Simulation summary

Calculations on Pd₂PSb₂Br (space group P2₁) with PET-OMat-S (machine-learned potential) yield a unit cell volume (12 atoms) of 260.3 Å³ and a volume per atom of 21.69 Å³.
With DFT (PBEsol), we obtain for Ge₄N₄SO (space group Cm) a unit cell volume (20 atoms) of 291.3 Å³.
With r2SCAN+D3(BJ), we obtain for Sc4Bi3S (space group Cmmm) a unit cell volume of 387.9 Å³, a number of atoms in the cell of 16 and a volume per atom of 24.25 Å³.
Calculations on RhNi₂AgAl₄ (space group P4/mmm) with r2SCAN meta-GGA yield a unit cell volume (8 atoms) of 105.8 Å³.
Calculations on Cs₄HfZrIBr₁₁ (space group Cm) with DFT (PBEsol) yield a unit cell volume of 1286 Å³, a number of atoms in the cell of 36 and a volume per atom of 35.73 Å³.
With r2SCAN meta-GGA, we obtain for HfZr₂C (space group I4/mmm) a unit cell volume (Z = 2) of 146.2 Å³.
Calculations on Hg2Zn5Te7 (space group I-4m2) with HSE06 hybrid DFT yield a unit cell volume (28 atoms) of 860.4 Å³ and a volume per atom of 30.73 Å³.
With r2SCAN meta-GGA, we obtain for Ni₃Si (space group P6₃/mmc) a unit cell volume of 83.36 Å³, a number of formula units Z of 2 and a volume per atom of 10.42 Å³.
Calculations on Sr₂ZnO₂ClBr (space group I4mm) with MACE-MPA-0 (machine-learned potential) yield a unit cell volume of 278.7 Å³ and a number of formula units Z of 2.
Calculations on CaInN (space group P4/nmm) with r2SCAN meta-GGA yield a unit cell volume of 110.1 Å³ and a number of formula units Z of 2.
With r2SCAN+rVV10, we obtain for K2TeBr6 (space group P4/mnc) a unit cell volume (18 atoms) of 590.8 Å³.
With HSE06 hybrid DFT, we obtain for SrPbSSe (space group P4/mmm) a unit cell volume of 114.4 Å³ and a number of atoms in the cell of 4.
Calculations on HgZnSe₂ (space group Cm) with DFT (PBEsol) yield a unit cell volume of 204.6 Å³, a number of atoms in the cell of 8 and a volume per atom of 25.57 Å³.
With HSE06+D3, we obtain for C₆H₈N₂O₂ (space group P2₁/c) a unit cell volume (Z = 2) of 311.0 Å³.
Calculations on K₄Tb₃ErSe₈ (space group R3̄m) with r2SCAN+rVV10 yield a unit cell volume (hexagonal axes, Z = 3) of 1366 Å³ and a volume per atom of 28.46 Å³.
Calculations on ZrTiAg₂Si₄ (space group P4mm) with DFT-LDA yield a unit cell volume of 123.6 Å³ and a number of formula units Z of 1.